Calculated properties

[DFT (r2SCAN)] LiCu2Sn (#194): magnitude of the Cu quadrupole coupling constant = 10.6 MHz, highest-frequency Cu NQR line = 5.30 MHz, principal EFG component Vzz at the Sn site = -12.4 ×10²¹ V/m², asymmetry parameter η of the Sn EFG tensor = 0.00
[GW (G0W0@r²SCAN)] La2ZnSe4 (Fd-3m): theoretical bandgap = 1.33 eV; vs expt.: La2ZnSe4 (phase not stated): band gap = 1.86 eV
[r²SCAN+U] RbNp(SO4)2 (#14): width of the fully spin-polarized energy window below the VBM = 2.40 eV, conduction band edge splitting ΔEc between spin channels = 0.83 eV
[DFT (r2SCAN)] γ-YDS (#14): rms displacement u_rms of Y along [100] at T = 298 K = 0.079 Å, square root of the b-axis mean-square displacement of Y at 298 K = 0.063 Å, u_rms,∥c(Y, 298 K) = 0.067 Å, rms displacement u_rms of Si along [100] at T = 298 K = 0.062 Å, square root of the b-axis mean-square displacement of Si at 298 K = 0.063 Å, u_rms,∥c(Si, 298 K) = 0.067 Å
[SevenNet-0+D3(BJ) (machine-learned potential)] Zn2SnGeO6 (R3): softest optical mode frequency at q = 0 (negative if unstable) = 111.5 cm-1
[r²SCAN+U+rVV10] Ni(H2PO4)2·2H2O (P21/c): energy above the ground-state hull = 0.0 meV/atom, density = 2.65 g/cm^3
[hybrid DFT (HSE06)] MgHgZn6SeSTe6 (#8): theoretical bandgap = 1.55 eV
[DFT (r2SCAN)] CaY2Zn (#123): N_3d(EF) of Ca in states/(eV·Ca atom) = 0.21, N_4d(EF) of Y in states/(eV·Y atom) = 0.78, N_3d(EF) of Zn in states/(eV·Zn atom) = 0.022
[r²SCAN+rVV10 with HSE06 band edges] AgAl3As2Te2 (P-4m2), As on Al's site, site 2f at 0.5 0.5 0.28, in the growth that favours it most (remark: further charges may be stable): E_form at the VBM (q = 0) = 1.16 eV, E_form at the VBM (q = -1) = 2.43 eV, E_form at the VBM (q = -2) = 3.54 eV
[r²SCAN+U+rVV10] Cs3MnI6 (#14) (remark: the magnetic order is undecided): magnetization M = 0.40 Bohr magnetons per atom
[DFT (r2SCAN)] MnAsSe (#14): N_3d(EF) of Mn in states/(eV·Mn atom) = 0.14, N_4s(EF) of As in states/(eV·As atom) = 0.012, N_4p(EF) of As in states/(eV·As atom) = 0.36, N_4p(EF) of Se in states/(eV·Se atom) = 0.14
[r²SCAN+rVV10] amorphous silicon zirconium calcium oxynitride (Zr/(Si+Zr+Ca) = 0.2, Ca/(Si+Zr+Ca) = 0.07, N/(N+O) = 0.42) (remark: a learned potential made the glass): Cahill-Pohl lower limit to the thermal conductivity at 300 K = 1.2 W m⁻¹ K⁻¹, Cahill-Pohl lower limit to the thermal conductivity at high T = 1.5 W m⁻¹ K⁻¹, speed of sound (longitudinal) = 6.84 km/s, transverse sound speed cT = 3.84 km/s
[DFT (r2SCAN)] RbSrLuTeO6 (#216): magnetization M = 0.00 Bohr magnetons per atom
[r²SCAN+rVV10] Fm-3m Au(111) on P63/mcm Ti5Si3(0001): work of separation per unit area = 3.45 J/m^2, minimum atom–atom distance between film and substrate = 2.45 Å, work function difference (film minus the substrate) = 2.48 eV
[r²SCAN with HSE06 band edges] α-TeO2 (P41212), Al on Te's site (remark: further charges may be stable): (3−/1−) CTL above the VBM = 3.68 eV, (3−/1−) CTL below the CBM = 0.47 eV
[DFT (r2SCAN)] Zn2Ga8Al (#12) (remark: elastically unstable): density = 5.81 g/cm^3
[r²SCAN shifted to the HSE06 gap] AgWO4 (#13): n(589 nm) at 41° from the a axis = 2.17, refractive index at 589 nm at 38° to the c axis = 1.50, refractive index along the b axis at 589 nm = 2.52
[r²SCAN + SOC] HfS2 (P63/mmc): magnitude of the valence-band spin splitting = 0.00 meV, spin-splitting coefficient αVB = 0.00 eV Å, spin-splitting energy ΔE (CB) = 0.00 meV, conduction-band spin-splitting coefficient α = 0.00 eV Å
[hybrid DFT (HSE06)] Li3AgCl4 (#31): theoretical bandgap = 5.20 eV
[r²SCAN+rVV10] Pm-3m ErMg(111) on Pnnm OsAs2(010): minimum atom–atom distance between film and substrate = 2.62 Å, interfacial dipole = -2.03 eV
[r²SCAN+rVV10] Au3Sn2Te2 (#12): shear modulus of elasticity = 16.0 GPa, Young's modulus E = 43.6 GPa, Poisson coefficient = 0.36, density = 10.2 g/cm^3, bulk modulus = 50.7 GPa, A^U = 0.62
[the Bethe-Salpeter equation (on r²SCAN's bands)] PbAlIO6 (#149): lowest singlet exciton binding energy from the Bethe–Salpeter equation = 0.424 eV, lowest bright exciton oscillator strength for optimally polarised light = 2.22 per nm³, total oscillator strength per unit volume of the lowest-energy bright exciton = 0.74 per nm³, energy of the first non-dark singlet exciton relative to the lowest singlet = 0.000 meV, first bright exciton energy above S1 = 0.000 meV
[dielectric-dependent PBE0] film of amorphous In0.8La0.2O1.5 on single-layer MoTe2 (remark: a learned potential made the glass; this method failed its lab check): theoretical Eg of the dielectric = 3.179 eV
[DFT (r2SCAN)] AgSbSiO5 (#52): Si–O nearest-neighbor distance = 1.61 Å, Sb–O nearest-neighbor distance = 1.93 Å, Ag–O nearest-neighbor distance = 2.46 Å
[r²SCAN with HSE06 band edges] NaErO2 (#15), Cr(Er) center, Wyckoff 4e, x = 0, y = 0.31, z = 0.25 (remark: 4f levels left out): (2+/3+) CTL above the VBM = 0.55 eV, (2+/3+) CTL below the CBM = 5.32 eV, (1+/2+) CTL above the VBM = 1.12 eV, (1+/2+) CTL below the CBM = 4.75 eV, (0/1+) CTL above the VBM = 1.81 eV, (0/1+) CTL below the CBM = 4.06 eV
[r²SCAN+U] BaZnFe6O11 (#166): formation energy from the elements = -1.87 eV/atom
[TASK] KRuBi2O6 (#146): magnetization M = 0.30 Bohr magnetons per atom
[DFT (r2SCAN)] MnNi3Cu4 (#12): 3d-projected electron count per Mn site in the occupied bands = 5.6, mean energy of the filled manganese 3d states measured from the Fermi level = -3.07 eV, 3d-projected electron count per Ni site in the occupied bands = 8.9, mean energy of the filled nickel 3d states measured from the Fermi level = -1.58 eV, 3d-projected electron count per Cu site in the occupied bands = 9.8, mean energy of the filled copper 3d states measured from the Fermi level = -2.93 eV
[r²SCAN+U+rVV10] Cu3O4 (#12): magnetization M = 0.00 Bohr magnetons per atom
[DFT (LDA)] Sn2PtSe6 (#162): bulk modulus K = 37 GPa
[r²SCAN+rVV10] C12H22O6Zn (P-1): 3d-projected electron count per Zn site in the occupied bands = 10, VBM-referenced center of mass of the occupied Zn 3d partial DOS = -3.96 eV, 1s-projected electron count per H site in the occupied bands = 0.6, VBM-referenced center of mass of the occupied H 1s partial DOS = -5.21 eV, 2p-projected electron count per C site in the occupied bands = 2.8, VBM-referenced center of mass of the occupied C 2p partial DOS = -4.99 eV
[DFT-PBEsol] SrSn2Te3 (P-3m1): conduction-band effective mass = 0.16 m_e